According to PBE0, the Ti_Hf–Si_Hf pair in ferroelectric orthorhombic HfO2 has a transition level above valence band (+1/0) of 1.24 eV, a transition level above valence band (0/-1) of 4.28 eV, a transition level above valence band (-1/-2) of 5.53 eV and a transition level above valence band (-2/-3) of 5.61 eV.
At the r²SCAN level, AgCu2MgO2(SeO4)2 (space group P1) shows a formation energy of -0.88 eV/atom.
According to r2SCAN+rVV10, a TbZn(110) [Pm-3m]/LiNbO2(0001) [P63/mmc] junction, lattice match 2 has a shortest distance across of 2.34 Å and an interface dipole of 3.37 eV.
According to r²SCAN, NiInCr4Se8 (space group F-43m) has an elastic constant (C11) of 110 GPa, an elastic constant (C12) of 54.5 GPa and an elastic constant (C44) of 35.4 GPa.
At the r²SCAN level, Hf2TiRh (space group No. 123) shows a resistivity times mean free path along worst axis of 37.5 ×10⁻¹⁶ Ω m².
According to r²SCAN, Ni2PdSi2 (space group No. 12) has a reflectance (450 nm) of 45 %, a reflectance (550 nm) of 52 %, a reflectance (633 nm) of 52 % and a reflectance (650 nm) of 51 %.
According to Boltzmann equation in PET-MAD, on a structure that the potential relaxed and DFT didn't, LuMgGaO4 (space group R3m) (temperature: 300) has a mean lattice thermal conductivity at 300 K by the Boltzmann equation in a learned potential of 15.37 W/(m K), a lattice thermal conductivity in its best direction at 300 K by the Boltzmann equation in a learned potential of 16.05 W/(m K), a lattice thermal conductivity in its worst direction at 300 K by the Boltzmann equation in a learned potential of 14.02 W/(m K), a ratio of the best direction's lattice thermal conductivity to the worst's at 300 K by the Boltzmann equation in a learned potential of 1.14, a mean lattice thermal conductivity with one isotope of each element at 300 K by the Boltzmann equation in a learned potential of 15.45 W/(m K) and a mean width of the phonons, as a share of their frequency, at 300 K by the Boltzmann equation in a learned potential of 1.90 %.
At the PET-OMAD-S (machine-learned potential) level, CaMgScIn (space group No. 216) shows a shear modulus (Hill average) of 25.17 GPa, a Young's modulus (Hill average) of 63.68 GPa, an elastic constant C11 of 58.66 GPa, an elastic constant C12 of 38.37 GPa, an elastic constant C44 of 45.47 GPa and a Poisson's ratio (Hill average) of 0.265.
According to r²SCAN, Cr5Se6 (space group No. 163) has a net magnetic moment of 1.64 μB/atom.
At the r2SCAN+D3(BJ) level, SrTa4O11 (space group P6322) (remark: doubtful: it includes the strain energy of another functional's geometry) shows a formation energy of -3.23 eV/atom.
At the r²SCAN level, an excess electron self-trapped as a small polaron in ferroelectric SrBi2Nb2O9 shows a trapping energy of 0.11 eV, a level below conduction band of 0.85 eV and a distortion energy of 0.74 eV.
According to LDA, CdHgSe2 (space group No. 129) (m/n superlattice, m = 4, n = 4) has a density of states within about 0.4 eV of the Fermi level of 0.415 states/eV per atom.
At the r2SCAN+U shifted to the HSE06 gap level, Fe2AlO4 (space group No. 119) shows a direct absorption at 589 nm of 1.7 per μm and an efficiency of an ideal solar cell 0.5 μm thick by direct absorption of 12.7 %.
At the r²SCAN level, a statistically disordered mixed crystal of Zn0.75Ni0.25O (space group No. 186) shows a formation energy of -1.43 eV/atom.
At the r2SCAN+rVV10 and r2SCAN level, AsSe2 (space group No. 5) (remark: signs depend on the cell's orientation) shows a piezoelectric stress coefficient (e14) of 0.02 C/m², a piezoelectric stress coefficient (e16) of 0.23 C/m², a piezoelectric stress coefficient (e21) of 0.31 C/m², a piezoelectric stress coefficient (e22) of 1.49 C/m², a piezoelectric stress coefficient (e23) of 0.08 C/m² and a piezoelectric stress coefficient (e25) of 0.04 C/m².
According to Boltzmann equation in r2SCAN+U, mcconnellite (CuCrO2) (temperature: 300) has a mean width of the phonons, as a share of their frequency, at 300 K by the Boltzmann equation in r2SCAN+U of 0.95 % and a share of the lattice thermal conductivity that is tunnelling between modes at 300 K by the Boltzmann equation in r2SCAN+U of 0.23 %.
At the r2SCAN+U level, CaFeTi(PO4)3 (space group R3c) shows a rms displacement along one axis at 0 K (Ca) of 0.053 Å, a rms displacement along one axis at 0 K (Fe) of 0.039 Å, a rms displacement along one axis at 0 K (Ti) of 0.038 Å, a rms displacement along one axis at 0 K (P) of 0.039 Å and a rms displacement along one axis at 0 K (O) of 0.061 Å.
According to ensemble Monte Carlo (on r2SCAN's valleys corrected by HSE06), Cd4ZnS5 (space group No. 82) (bands: hse06, direction: fastest, kelvin: 300, field: 100, length: 50) has a maximum drift velocity of electrons of 2.01 10⁷ cm/s, a field at which electrons reach 90% of their maximum velocity of 49 kV/cm, a field at the electrons' peak velocity of 62 kV/cm, a fall of the electrons' velocity between the field of its maximum and twice that field of 34 %, a drift velocity of electrons at 100 kV/cm of 1.56 10⁷ cm/s and a mean energy of electrons at 100 kV/cm of 1.173 eV.
According to r²SCAN, TiCuAgZn (space group No. 216) has a nearest neighbours (Cu–Zn) of 2.67 Å, a nearest neighbours (Ti–Ag) of 2.67 Å and a nearest neighbours (Ti–Cu) of 2.67 Å.
At the r²SCAN level, Lu6IrO12 (space group No. 148) shows a nearest neighbours (Ir–O) of 1.94 Å and a nearest neighbours (Lu–O) of 2.14 Å.
At the r²SCAN level, K5Y2Si4O13F (space group No. 11) shows a mean electron effective mass of 0.55 m_e.
According to r²SCAN, Mg2MnSc2S6 (space group No. 12) has an elastic constant (C11) of 142 GPa, an elastic constant (C12) of 36.0 GPa, an elastic constant (C13) of 40.7 GPa, an elastic constant (C22) of 117 GPa, an elastic constant (C23) of 33.4 GPa and an elastic constant (C33) of 127 GPa.
At the r2SCAN+rVV10 with HSE06 band edges level, W5Si3(110) [I4/mcm] on top of AlAs(110) [F-43m] (remark: this method failed a lab check: a barrier's change between two metals on one substrate) shows an electron barrier of 0.824 eV and a hole barrier of 1.16 eV.
According to r2SCAN with HSE06 band edges, a Si_B center in alpha-B (18h site at (0.14, 0.86, 0.14), under the most favorable growth conditions for the defect) has a formation energy with Fermi level in mid gap of 2.53 eV.
According to HSE06, BiScGeO5 (space group No. 15) has an electronic permittivity of 4.35, a refractive index of 2.09, a birefringence of 0.050, a reflectance below the gap of 0.124 and an electronic polarisability of 13.4 Å³ per formula unit.
At the LDA (VWN)+U level, Zr2TiVS8 (space group No. 164) (at 2 GPa) shows a largest spin moment on one atom of 1.198 μB.
At the r²SCAN level, Ta2NiAl3 (space group No. 166) shows a states at the Fermi level per eV per atom of its element (Ta 5d) of 0.80, a states at the Fermi level per eV per atom of its element (Ni 3d) of 0.57 and a states at the Fermi level per eV per atom of its element (Al 3p) of 0.15.
At the r2SCAN+rVV10 level, a-C63B32H5 (2.732 g/cm3) (remark: a learned potential made the glass; the glass is under strong stress) shows a harmonic heat capacity (500 K) of 1.43 J/(g K) and a harmonic heat capacity (600 K) of 1.61 J/(g K).
According to HSE06 with spin–orbit coupling, the interface of ZnSe with ZnS0.6875Te0.3125, strained to GaAs (001) has a theoretical first layer's gap of 2.318 eV.
According to r²SCAN, PdCuAuZn (space group No. 216) has a permittivity at 633 nm (ε1) of -9.6 and a permittivity at 633 nm (ε2) of 8.9.
At the HSE06 level, Cs2PbClBr5 (space group No. 107) shows a lowest optical phonon at the zone centre (negative if imaginary) of 17.40 cm⁻¹.
According to r²SCAN, CrSn2 (space group Fddd) has a permittivity at 633 nm (ε1) of -4.9 and a permittivity at 633 nm (ε2) of 28.